First-principles data

Rb₃EuF₇ [Cm] / DFT (r2SCAN) / V/N 21.0 Å³ per atom
Ba₂ZnSb₂ [Ibam] / r2SCAN+rVV10 / rms displacement of Ba along the a axis at 298 K 0.116 Å / rms displacement of Ba along the b axis at 298 K 0.113 Å / √⟨u_c²⟩ of Ba at 298 K 0.116 Å / rms displacement of Zn along the a axis at 298 K 0.115 Å / rms displacement of Zn along the b axis at 298 K 0.118 Å / √⟨u_c²⟩ of Zn at 298 K 0.112 Å
Ta₂NbWS₆ [R3] / DFT (LDA) / DOS near E_F (about ±0.2 eV) 0.552 states/eV per atom
Sc3CAs [Cmcm] / DFT (r2SCAN) / elastic shear modulus 73.9 GPa / tensile modulus 181 GPa / Poisson's ratio (μ) 0.22 / calculated density 4.25 g/cm^3 / bulk modulus 106 GPa / universal anisotropy 0.38
YGa4ScN6 [C2/m] / hybrid DFT (HSE06) / calculated E_gap 2.54 eV
Tl₂U₃NpO₁₂ [R3̄m] / r2SCAN+U / m(Np) 2.60 μ_B
C₁₀H₁₄O₂ [P2₁] / r2SCAN+rVV10 / energy separation between the two highest valence bands 0.00 eV
LaMn4Si2 [Cmmm] / DFT (r2SCAN) / V/N 17.8 Å³ per atom
La3Pd7Ge4 [C2/m] / DFT (r2SCAN) / V/N 19.2 Å³ per atom
Zn₂Hg₂SeTe₃ [P3m1], (101̄0) biaxial strain, ε = -2.4% / HISS / V/N 29.3 Å³ per atom
elpasolite Cs₂LiCeBr₆ / r2SCAN+U / n(Cs 5p) per atom summed over filled states 6.0 / Cs 5p-band center vs. VBM (occupied states) -7.95 eV / n(Ce 5d) per atom summed over filled states 1.7 / n(Ce 4f) per atom summed over filled states 1.2 / Ce 4f-band center vs. VBM (occupied states) -0.17 eV / n(Br 4p) per atom summed over filled states 5.6
BaIn₂F₈ [C2/m], 300 K / DFT (r2SCAN) / lattice thermal conductivity κ_L of an individual 100 nm crystallite along the a axis 2.6 W/m·K / intragrain lattice thermal conductivity along b for a grain size of 100 nm 2.0 W/m·K / c-axis κ_ph within one 100 nm crystallite 3.0 W/m·K
BaCO₃ [R3m] / DFT (r2SCAN) / Kurtz–Perry effective second-harmonic generation coefficient d_KP 2.46 pm/V / max. d_SHG (all polarizations parallel) 3.56 pm/V / Miller's delta 0.437 pm/V
In₄Te₃ [Pnnm] / r2SCAN+rVV10 / single-axis rms displacement u_rms (In, 298 K) 0.147 Å / single-axis rms displacement u_rms (Te, 298 K) 0.125 Å
BaS₃ [P4̄2₁m], point defect F(S), 4e site (0.18, 0.68, 0.48) / DD-RSH-CAM / (0/+) donor level above the valence band 0.55 eV / (0/+) donor level below the conduction band 2.37 eV / (-/0) acceptor level above the valence band 1.06 eV / (-/0) acceptor level below the conduction band 1.87 eV
Sr₂GaAsSe₅ [Cmc2₁] / r2SCAN+SOC / SOC-induced valence-band spin splitting 32 meV / conduction-electron spin splitting 0.00 meV / conduction-band spin-splitting coefficient α 0.18 eV Å
Zn₃AsI₂Cl [Pm] / r2SCAN+rVV10 / mean atoms-in-molecules (AIM) charge on Zn 0.75 e / mean atoms-in-molecules (AIM) charge on As -0.75 e / mean atoms-in-molecules (AIM) charge on I -0.42 e / mean atoms-in-molecules (AIM) charge on Cl -0.66 e
CdZnS₂ [P4̄m2], point defect In(Cd) / hybrid DFT (HSE06) / (0/+) donor level above the valence band 2.51 eV / (0/+) donor level below the conduction band 0.03 eV
PdAu₁₅ [P6̄m2] / DFT (r2SCAN) / per cent change in a-axis length for a unit-cell volume change of 1 per cent 0.21 / per cent change in c-axis length for a unit-cell volume change of 1 per cent 0.57
Nb₂W₂AlC₃(0001) surface [P6₃/mmc] / DFT (r2SCAN) / specific surface energy 2.38 J/m²
BeZnS₂ [Pmn2₁] / DFT (LDA) (remark: doubtful: it includes the strain energy of another functional's geometry) / formation energy from the elements -1.02 eV per atom
La₃B₂N₅ [P2₁/c] / r2SCAN shifted to the HSE06 gap / principal index of refraction at λ = 589 nm with vibration direction 5° from c 2.68 / refractive index along the b axis at 589 nm 2.75 / refractive index at 589 nm nearly normal to the bc plane 2.77
GdFeTeO₆ [P3̄1c] / r2SCAN+U / m_e* (∥ ab) 11 m0
ZrPdZn4 [P6/mmm] / DFT (r2SCAN) / wavelength at the reflectance minimum 480 nm / reflectance at the dip 43 %
Cu₃VTe₂Se₂(021) surface [Cmm2], terminated by 3 Cu, with Se beneath, from the bulk band edges / hybrid DFT (HSE06) / surface electron affinity (EA) 4.86 eV
LiB₅O₇(OH)₂ [P2₁/c] / DFT (r2SCAN) / effective mass m_n* for electrons 2° away from [101̄] 0.69 m0 / effective mass of electrons in the plane perpendicular to that direction 0.60 m0
Ti3AgCu4 [Pmm2], neutral Ti vacancy (next to 2 Ag, 7 Cu and 3 Ti), 32-atom cell / hybrid DFT (HSE06) / DOS near E_F (about ±0.4 eV) 0.556 states/eV per atom
ZnCoTe₃O₈ [C2] / r2SCAN+U / largest atomic magnetic moment 2.58 μ_B / saturation magnetisation μ_0M_s 0.00 T / E(lowest non-FM order) − E(FM) -12 meV per magnetic atom
HfN(100) [Fm3̄m] on LuNbO₄(010) [C2/c] / r2SCAN+rVV10 (remark: this method failed a lab check: work of separation) / W_sep 1.61 J/m²
C₁₅H₁₀CsNO₅ [P2₁] / r2SCAN+rVV10 / O–H nearest-neighbor distance 1.00 Å / C–H nearest-neighbor distance 1.08 Å / C–O nearest-neighbor distance 1.22 Å / distance between nearest carbon atoms 1.38 Å / C–N nearest-neighbor distance 1.40 Å / Cs–O nearest-neighbor distance 2.93 Å
ZrMnPd14 [P4/mmm] / DFT (r2SCAN) / V/N 15.2 Å³ per atom
LaMg2Pt4Al [R-3m] / DFT (r2SCAN) / unscreened plasma frequency 4.36 eV / root-mean-square Fermi velocity 5.67 ×10⁵ m/s / figure of merit ρ_0λ 16.4 ×10⁻¹⁶ Ω m² / lowest free-carrier plasma energy 3.58 eV / maximum plasma frequency 4.70 eV / ρλ along the most favorable axis 14.4 ×10⁻¹⁶ Ω m²